First-principles data

Calculations on AuO (P2<sub>1</sub>/c) with r2SCAN+rVV10 yield an energy above hull of 74 meV/atom, a cohesive energy of 3.40 eV/atom, a density of 12.19 g/cm³ and a formation energy with spin-orbit coupling of -0.094 eV/atom.
Calculations on LiY(CN<sub>2</sub>)<sub>2</sub> (Pbcn) with DFT (r2SCAN) yield an energy above hull of 15 meV/atom, a cohesive energy of 5.88 eV/atom and a density of 2.78 g/cm³.
With DFT (r2SCAN), we obtain for La<sub>2</sub>ZnO<sub>4</sub> (Pnma) an energy above hull of 37 meV/atom, a cohesive energy of 6.02 eV/atom and a density of 5.61 g/cm³.
Calculations on SiCl<sub>2</sub> (silicon(II) chloride) (Pnma) with r2SCAN+rVV10 yield an energy above hull of 75 meV/atom, a cohesive energy of 3.66 eV/atom and a density of 2.02 g/cm³.
With r2SCAN+U, we obtain for trigonal Ba1 Cl6 K1 U1 (P-31c, #163) an energy above hull of 79 meV/atom and a density of 3.22 g/cm³.
Calculations on tetragonal Ce1 Mn2 O8 U1 (I-4, #82) with r2SCAN+U yield an energy above hull of 155 meV/atom and a density of 6.99 g/cm³.
With r2SCAN+U, we obtain for Ba3Fe2O6 (I4/mmm) an energy above hull of 0.0 meV/atom and a density of 5.98 g/cm³.
Calculations on Cs<sub>2</sub>RbBr<sub>3</sub> (Immm) with r2SCAN+rVV10 yield an energy above hull of 34 meV/atom, a cohesive energy of 3.14 eV/atom and a density of 3.65 g/cm³.